{"formula": "Tl₂TiCl₅F", "sg": "I4mm", "xc": "r2SCAN+rVV10", "ΔE(VB1–VB2) [eV]": 0.30}
{"formula": "Sr₂CaAg", "sg": "P4mm", "xc": "GGA-PBEsol", "average DOS within approximately ±0.2 eV of the Fermi level [states/eV per atom]": 0.960, "direction-averaged Drude plasma frequency [eV]": 3.317, "intraband plasma energy for polarisation parallel to the basal plane [eV]": 3.163, "c-axis Drude plasma frequency [eV]": 3.606, "directionally averaged resistivity–mean free path product [10⁻¹⁶ Ω m²]": 22.15, "ab-plane ρ × λ [10⁻¹⁶ Ω m²]": 23.46}
{"formula": "CuScOTe", "sg": "P4/nmm", "xc": "MACE-MPA-0 (machine-learned potential)", "lowest Γ-point phonon frequency excluding acoustic modes (imaginary reported as negative) [1/cm]": 40.47}
{"formula": "HfScNb₂", "sg": "Cmm2", "xc": "RPA@r2SCAN", "E_f [eV atom⁻¹]": 0.14}
{"formula": "CuAgZn", "sg": "P4/nmm", "xc": "r2SCAN meta-GGA", "modulus of elasticity in shear [GPa]": 34.5, "E [GPa]": 94.5, "transverse contraction ratio": 0.37, "mass density [g/cm³]": 9.30, "B [GPa]": 120, "universal anisotropy index A^U": 5.3}
{"formula": "BeAs2O6", "sg": "C2", "xc": "derived from diffusion Monte Carlo on cohesion (with LDA's fixed nodes) and from the RPA on formation and cohesion (on r2SCAN's orbitals)", "RPA underestimation of the cohesive energy [eV atom⁻¹]": 0.22}
{"formula": "Li₂AgPaS₄", "sg": "P2/m", "xc": "r2SCAN meta-GGA", "E_above_hull [meV per atom]": 30, "crystal binding energy relative to isolated atoms [eV atom⁻¹]": 4.41, "mass density [g/cm³]": 5.06, "spin-orbit-corrected formation energy per atom [eV atom⁻¹]": -1.390}
{"formula": "Ba2ScPaO6", "sg": "Fm-3m", "xc": "r2SCAN meta-GGA", "occupation n_5f per Pa atom": 1.6, "occupied Pa 5f band centre relative to the VBM [eV]": -1.56, "occupation n_2p per O atom": 4.9, "occupied O 2p band centre relative to the VBM [eV]": -1.70}